Simulation summary

Crystal; Symmetry; Theory; Result
sudburyite (PdSb); -; LDA; unit cell volume (Z = 2) 80.12 Å³
cubic Rb2ScInF6; Fm-3m, cubic; r2SCAN; "unit cell volume 772.0 Å³; number of formula units Z 4"
hexagonal CaLiBi; P63/mmc, hexagonal; r2SCAN+SOC; unit cell volume (6 atoms) 156.4 Å³
monoclinic CsZnH3; P21/c, monoclinic; r2SCAN; "unit cell volume 400.4 Å³; number of atoms in the cell 20; volume per atom 20.02 Å³"
triclinic Ca11MgGa8Al3Si12AsN36; P1, triclinic; r2SCAN; "unit cell volume (Z = 1) 859.0 Å³; volume per atom 11.93 Å³"
TaOs; P4/nmm; PBE; unit cell volume (Z = 2) 65.28 Å³
rhombohedral NaBiO2; R-3m, rhombohedral; MACE-MPA-0 (machine-learned potential); unit cell volume (hexagonal axes, 12 atoms) 232.6 Å³
monoclinic Y3ScCu4Si4; C2/m, monoclinic; BEEF-vdW; "unit cell volume 433.7 Å³; number of atoms in the cell 24"